* La3SnS2 (Immm): r²SCAN+rVV10 single-crystal elastic constant C11 121 GPa, single-crystal elastic constant C12 20.6 GPa, single-crystal elastic constant C13 69.2 GPa, single-crystal elastic constant C22 158 GPa, single-crystal elastic constant C23 17.6 GPa, single-crystal elastic constant C33 117 GPa
* La2Ru2Ir3B4 (Fmmm): r2SCAN single-crystal elastic constant C44 84.0 GPa, single-crystal elastic constant C55 108 GPa, single-crystal elastic constant C66 101 GPa
* LaYIn (P6_3/mmc): r2SCAN single-crystal elastic constant C11 87.1 GPa, single-crystal elastic constant C12 46.7 GPa, single-crystal elastic constant C13 24.5 GPa, single-crystal elastic constant C33 68.9 GPa, single-crystal elastic constant C44 33.7 GPa
* MgBeSn2As4 (I-4): r²SCAN+rVV10 single-crystal elastic constant C11 88.4 GPa, single-crystal elastic constant C12 47.8 GPa, single-crystal elastic constant C13 46.8 GPa, single-crystal elastic constant C33 97.7 GPa, single-crystal elastic constant C44 42.9 GPa, single-crystal elastic constant C66 43.7 GPa
* BiSb3Te6 (P2_1/m): r²SCAN+rVV10 single-crystal elastic constant C44 3.6 GPa, single-crystal elastic constant C55 11.0 GPa, single-crystal elastic constant C66 20.0 GPa, single-crystal elastic constant C15 4.0 GPa, single-crystal elastic constant C25 4.3 GPa, single-crystal elastic constant C35 -4.3 GPa
* Ru2Al (Cmcm): r2SCAN single-crystal elastic constant C11 406 GPa, single-crystal elastic constant C12 187 GPa, single-crystal elastic constant C13 175 GPa, single-crystal elastic constant C22 454 GPa, single-crystal elastic constant C23 116 GPa, single-crystal elastic constant C33 475 GPa
* Fe5Al3B2 (P4/mbm): r2SCAN single-crystal elastic constant C11 188 GPa, single-crystal elastic constant C12 164 GPa, single-crystal elastic constant C13 106 GPa, single-crystal elastic constant C33 247 GPa, single-crystal elastic constant C44 132 GPa, single-crystal elastic constant C66 36.8 GPa
* Ba2Mg6Ag3 (P-62m): r2SCAN single-crystal elastic constant C11 46.6 GPa, single-crystal elastic constant C12 23.3 GPa, single-crystal elastic constant C13 24.4 GPa, single-crystal elastic constant C33 44.9 GPa, single-crystal elastic constant C44 12.9 GPa